compound & functional & result \\
\hline
hexagonal boron nitride doped with carbon at the B(0,1) and N(-1,-1) sites under an applied strain of (−0.5, −0.5)% & HSE06 & ZPL energy 2.724 eV; total Huang–Rhys factor S 3.05; 1/Γ$_{rad}$ 10.0 ns; Δμ 10.4 D; ground-state-to-triplet energy gap 1.96 eV \\
neutral OV center in 3C-SiC & r²SCAN & ZPL energy 1.457 eV; total Huang–Rhys factor S 1.96; 1/Γ$_{rad}$ 20.4 ns \\